We ran r2SCAN with HSE06 band edges on Ti on Ta's site in BaTaF7 (Pa-3) (remark: further charges may be stable) and found that its 0–0 transition energy for electron capture starting from charge state 0 is 5.71 eV, its E$_{rel}$ (e⁻ capture at q = 0) is 2.43 eV, its mean phonon energy E$_{ph}$ for capture of an electron by the 0 charge state is 54 meV, its lower bound on the Huang–Rhys factor S for electron capture in charge state 0 is 45.1, its classical ΔE$_b$ for nonradiative electron capture at charge 0 is 1.10 eV and its E$_{em}$ (radiative e⁻ capture, initial charge 0) is 3.28 eV.
We ran r2SCAN with HSE06 band edges on N on O's site in Zr3GeO8 (I-42m) (site 8i at 0.21 0.21 0.41) (remark: further charges may be stable) and found that its 0–0 transition energy for electron capture starting from charge state 0 is 3.94 eV, its E$_{rel}$ (e⁻ capture at q = 0) is 1.33 eV, its mean phonon energy E$_{ph}$ for capture of an electron by the 0 charge state is 52 meV, its lower bound on the Huang–Rhys factor S for electron capture in charge state 0 is 25.9 and its E$_{em}$ (radiative e⁻ capture, initial charge 0) is 2.61 eV.
We ran r2SCAN with HSE06 band edges on C on N's site in Mg2InPN4 (Pmn21) (site 2a at 0 0.39 0.08) and found that its zero-phonon line for hole capture in charge state -1 is 1.99 eV, its relaxation energy for hole capture in charge state -1 is 0.63 eV, its average phonon energy ⟨ħω⟩ for hole trapping at a defect of charge -1 is 67 meV, its Huang–Rhys factor S (lower bound, hole capture, q = -1) is 9.5, its classical hole capture barrier (q = -1) is 0.73 eV and its emission peak energy for radiative hole capture in charge state -1 is 1.36 eV.
We ran r2SCAN with HSE06 band edges on an In$_{\mathrm{Cd}}$ center in CdNa$_6$Cl$_8$ (Fm$\bar{3}$m) (remark: further charges may be stable) and found that its zero-phonon line for hole capture in charge state -1 is 3.78 eV, its relaxation energy for hole capture in charge state -1 is 1.38 eV, its average phonon energy ⟨ħω⟩ for hole trapping at a defect of charge -1 is 20 meV, its Huang–Rhys factor S (lower bound, hole capture, q = -1) is 69.1, its classical hole capture barrier (q = -1) is 1.05 eV and its emission peak energy for radiative hole capture in charge state -1 is 2.40 eV.